Computed values

We ran r²SCAN on triclinic IrP3O9 (No. 2) (remark: without LO-TO splitting) and found that its ω_max(Γ) is 1284 cm-1.